BaPb₂P₂ (space group No. 166) by r2SCAN+rVV10 => energy above hull (E_hull) 0.0 meV per atom, atomisation energy per atom 3.74 eV per atom, density 6.81 g/cm³, ΔH_f (incl. SOC) -0.588 eV per atom
TcBr₂ (space group No. 12) by r2SCAN+rVV10 => energy above hull (E_hull) 24 meV per atom, atomisation energy per atom 3.65 eV per atom, density 5.30 g/cm³
KTlSnF6 (space group P-31c) by DFT-r2SCAN => energy above hull (E_hull) 31 meV per atom, atomisation energy per atom 3.97 eV per atom, density 4.56 g/cm³, ΔH_f (incl. SOC) -2.670 eV per atom
RbAuPuS₃ (space group No. 63) by r2SCAN+rVV10 => energy above hull (E_hull) 0.0 meV per atom, atomisation energy per atom 4.30 eV per atom, density 6.77 g/cm³, ΔH_f (incl. SOC) -1.374 eV per atom
CdF2·H2O (space group Cmc21) by r2SCAN+rVV10 => energy above hull (E_hull) 52 meV per atom, atomisation energy per atom 3.52 eV per atom, density 5.20 g/cm³
AsS₂ (space group No. 4) by r2SCAN+rVV10 => energy above hull (E_hull) 18 meV per atom, atomisation energy per atom 3.20 eV per atom, density 3.39 g/cm³
NbVIr₂Sn₂ (space group No. 6) by DFT-r2SCAN => energy above hull (E_hull) 30 meV per atom, atomisation energy per atom 5.83 eV per atom, density 11.04 g/cm³, ΔH_f (incl. SOC) -0.509 eV per atom
Zn₃BeSe₄ (space group No. 121) by DFT-r2SCAN => energy above hull (E_hull) 10 meV per atom, atomisation energy per atom 3.15 eV per atom, density 5.10 g/cm³
TcSO₆F (space group No. 14) by r2SCAN+rVV10 => energy above hull (E_hull) 0.0 meV per atom, atomisation energy per atom 4.53 eV per atom, density 3.44 g/cm³
Sr₅FeMo₄O₁₅ (space group No. 1) by r2SCAN+U => energy above hull (E_hull) 14 meV per atom, density 5.85 g/cm³
Fr₂TeO₂F₄ (space group No. 12) by DFT-r2SCAN => energy above hull (E_hull) 0.0 meV per atom, density 6.12 g/cm³, ΔH_f (incl. SOC) -2.207 eV per atom
ordered K₀.₂₅Na₀.₇₅PaO₃ (space group No. 204) by DFT-r2SCAN => energy above hull (E_hull) 7 meV per atom, atomisation energy per atom 6.51 eV per atom, density 6.79 g/cm³, ΔH_f (incl. SOC) -3.345 eV per atom
Tl₂CuBr₄ (space group No. 123) by r2SCAN+rVV10 => energy above hull (E_hull) 39 meV per atom, atomisation energy per atom 2.80 eV per atom, density 5.64 g/cm³, ΔH_f (incl. SOC) -0.637 eV per atom
Mg2ScTaO6 (space group R3) by DFT-r2SCAN => energy above hull (E_hull) 15 meV per atom, atomisation energy per atom 6.52 eV per atom, density 5.61 g/cm³, ΔH_f (incl. SOC) -3.272 eV per atom
KEu(NH₂)₄ (space group No. 15) by DFT-r2SCAN => energy above hull (E_hull) 5 meV per atom, atomisation energy per atom 3.41 eV per atom, density 2.64 g/cm³
NaAgZrS₃ (space group No. 11) by DFT-r2SCAN => energy above hull (E_hull) 21 meV per atom, atomisation energy per atom 4.40 eV per atom, density 4.01 g/cm³
C24H18N6 (space group P-1) by r2SCAN+rVV10 => energy above hull (E_hull) 233 meV per atom, atomisation energy per atom 5.28 eV per atom, density 1.41 g/cm³
K₂GeSi₆O₁₅ (space group No. 9) by DFT-r2SCAN => energy above hull (E_hull) 0.0 meV per atom, atomisation energy per atom 5.97 eV per atom, density 2.91 g/cm³
K2BaCu(NO2)6 (space group Fmmm) by DFT-r2SCAN => energy above hull (E_hull) 159 meV per atom, atomisation energy per atom 4.04 eV per atom, density 2.91 g/cm³; vs experimental value: density = 2.871 g/cm³ (orthorhombic, single crystal, measured density)
Ag₂InAsS₄ (space group No. 1) by DFT-r2SCAN => energy above hull (E_hull) 67 meV per atom, atomisation energy per atom 3.16 eV per atom, density 5.27 g/cm³
BiSnO₂F (space group No. 11) by DFT-r2SCAN => energy above hull (E_hull) 152 meV per atom, atomisation energy per atom 4.09 eV per atom, density 7.38 g/cm³, ΔH_f (incl. SOC) -1.563 eV per atom
Tl₂Au₂ThTe₄ (space group No. 12) by r2SCAN+rVV10 => energy above hull (E_hull) 36 meV per atom, atomisation energy per atom 3.80 eV per atom, density 9.23 g/cm³, ΔH_f (incl. SOC) -0.576 eV per atom
Rb₃PuF₆ (space group No. 14) by DFT-r2SCAN => energy above hull (E_hull) 30 meV per atom, atomisation energy per atom 4.48 eV per atom, density 4.67 g/cm³, ΔH_f (incl. SOC) -3.385 eV per atom
CsK₂IBr₄ (space group No. 15) by r2SCAN+rVV10 => energy above hull (E_hull) 109 meV per atom, atomisation energy per atom 2.70 eV per atom, density 3.31 g/cm³, ΔH_f (incl. SOC) -1.449 eV per atom
Na2MnCr2O6 (space group C2/m) by r2SCAN+U => energy above hull (E_hull) 0.0 meV per atom, density 4.18 g/cm³
Li₂PuCl₈ (space group No. 12) by r2SCAN+rVV10 => energy above hull (E_hull) 84 meV per atom, atomisation energy per atom 3.29 eV per atom, density 2.91 g/cm³, ΔH_f (incl. SOC) -1.718 eV per atom
Ba(N₃)Br (space group No. 11) by DFT-r2SCAN => energy above hull (E_hull) 30 meV per atom, atomisation energy per atom 4.49 eV per atom, density 4.15 g/cm³
YAgO₃ (space group No. 57) by DFT-r2SCAN => energy above hull (E_hull) 29 meV per atom, atomisation energy per atom 5.10 eV per atom, density 6.16 g/cm³
Mg₂HfO₄ (space group No. 12) by DFT-r2SCAN => energy above hull (E_hull) 90 meV per atom, atomisation energy per atom 6.26 eV per atom, density 5.42 g/cm³, ΔH_f (incl. SOC) -3.237 eV per atom
α-AgGaO₂ by DFT-r2SCAN => energy above hull (E_hull) 0.0 meV per atom, atomisation energy per atom 4.27 eV per atom, density 7.27 g/cm³
SrZn₂Ti₂O₇ (space group No. 44) by DFT-r2SCAN => energy above hull (E_hull) 56 meV per atom, atomisation energy per atom 5.60 eV per atom, density 4.85 g/cm³
C₂₀H₃₀Cl₂MnN₈O₄ (space group No. 2) by r2SCAN+rVV10 => energy above hull (E_hull) 276 meV per atom, atomisation energy per atom 4.50 eV per atom, density 1.54 g/cm³